formula	space group	system	functional	result
Sc₂PdSi₃	Fmmm	-	r2SCAN	volume 17 Å³/atom
K₂Ni₃Ge₅O₁₄	P1̄	-	Boltzmann equation in r²SCAN+U	share of the lattice thermal conductivity that is tunnelling between modes at 300 K by the Boltzmann equation in r2SCAN+U 27.63 %; mean width of the phonons, as a share of their frequency, in r2SCAN+U at 300 K 4.6 %
Rb₂Li₂ThTe₄	C2/m	-	r²SCAN+SOC	valence spin splitting 0.00 meV; valence spin splitting coefficient α 0.00 eV Å; conduction spin splitting 0.00 meV; conduction spin splitting coefficient α 0.00 eV Å
La₃PuO₄Cl₄	Pmm2	-	r²SCAN+U	energy above hull 2 meV/atom; density 6.19 g/cm³
Ba2VF8	C2/m	-	r²SCAN+U	mean Bader charge (Ba) 1.75 e; mean Bader charge (V) 2.45 e; mean Bader charge (F) -0.74 e
HgGeH₆	Fm3̄m	-	PBEsol	density 4.842 g/cm³; mean distance to the nearest neighbour 1.749 Å; lattice constant a 7.263 Å; mean distance from the Hg site to its 6 nearest neighbours 1.905 Å
Zr₄GaAlC₂	P6̄m2	-	r2SCAN	interband ε2 (0.5 eV) 26; interband ε2 (0.75 eV) 21; interband ε2 (1 eV) 21; interband ε2 (1.25 eV) 16; interband ε2 (1.5 eV) 22; interband ε2 (2 eV) 16
S	P3221	-	r²SCAN and r²SCAN+rVV10	highest polar longitudinal frequency 501 cm-1
ScGa₂AlN₄	Amm2	Se atom occupying a N lattice site (next to 1 Al, 2 Ga and 1 Sc), 1-in-16 replacement	r2SCAN	substitution energy 3.3 eV
Cmc21 Sr2Nb2O7(010) on F-43m AlP(100), fit 2	-	-	r²SCAN+rVV10 with HSE06 band edges	valence offset (film less substrate) -2.90 eV; conduction offset (film less substrate) -1.11 eV
Ca₃Mg₂	P4/mbm	-	r2SCAN	shear modulus 11.5 GPa; Young's modulus 29.6 GPa; Poisson ratio 0.29; density 1.60 g/cm³; hydrostatic bulk modulus 23.7 GPa; universal anisotropy index 1.6
CsMnF₆	R3̄m	at the lattice parameters of CsReF₆	PBEsol+DMFT	largest lasting moment of a d shell in the paramagnet 2.826 μB; largest instantaneous moment of a d shell 3.057 μB
Pt₅Au	P4/mmm	ε_biax = +2.4% in the (001) plane	EAM (force field)	lowest optical phonon at the zone centre (negative if imaginary) 52.00 cm⁻¹
MnRu₂Bi	Fm3̄m	-	HSE06	lowest optical phonon at the zone centre (negative if imaginary) 174.6 cm⁻¹
La₂Au₇Al₃	P2/m	-	r2SCAN	states at the Fermi level 0.44 per eV per atom
GdVO₃	Pnma	-	r²SCAN+U	net magnetic moment 1.0 μB/atom